DFT results

At the LDA level, La2GaSe (R-3m) shows a volume of the unit cell (hexagonal axes, 12 atoms) of 335.7 Å³ and a volume per atom of 27.98 Å³.

At the r²SCAN level, BaAg6P2 (P4/mmm) shows a unit cell volume of 182.2 Å³, a number of atoms in the cell of 9 and a volume per atom of 20.24 Å³.

At the GGA-PBEsol level, In5GaP3Sb3 (Pm) shows a volume of the conventional unit cell of 345.8 Å³ and a number of atoms in the cell of 12.

According to r²SCAN, B2 ScAl (Pm-3m) has a unit cell volume (2 atoms) of 38.35 Å³.